We ran HSE06 on Ag₂AuSn (Cmcm) and found that its cell volume V is 313.1 Å³ and its number of atoms in the cell is 16. We ran PET-OMAD-S (machine-learned potential) on Hf4Au4InGa3 (P-43m) and found that its volume of the conventional unit cell is 243.2 Å³ and its number of formula units Z is 1. When ZrNbRu₂Si₂ (Pm) is calculated with PET-MAD-S 1.6 (machine-learned potential), the unit cell volume (Z = 3) is 273.8 Å³. When Ti₄NbV₃Si₄ (I4̄2m) is calculated with BEEF-vdW, the unit-cell volume (Z = 2) is 360.3 Å³. When LiNi₄Zn₈ (I4/mmm) is calculated with r2SCAN, the volume of the conventional unit cell is 348.7 Å³, the number of formula units Z is 2 and the volume per atom is 13.41 Å³. We ran r2SCAN on Al2SnSi2 (P63/mmc) and found that its volume of the unit cell (Z = 2) is 236.7 Å³. We ran r2SCAN on Mg₆Pd₅Cu (Immm) and found that its cell volume is 375.6 Å³ and its number of formula units Z is 2. When Pt₂InSb (P3̄m1) is calculated with r2SCAN, the unit cell volume is 163.8 Å³ and the number of formula units Z is 2. We ran r2SCAN on Zr₂V₃IrGa₂ (Imm2) (remark: doubtful) and found that its cell volume V (16 atoms) is 262.3 Å³ and its volume per atom is 16.40 Å³. We ran LDA on RbNaZnS₂ (C2/c) and found that its unit-cell volume (20 atoms) is 475.8 Å³. When HgZr₂Mo (P4/mmm) is calculated with PBEsol, the unit-cell volume is 77.95 Å³, the number of atoms in the cell is 4 and the volume per atom is 19.49 Å³. When SrCd₄Se₂S₃ (Immm) is calculated with PET-OMAD-S (machine-learned potential), the cell volume V (20 atoms) is 441.4 Å³.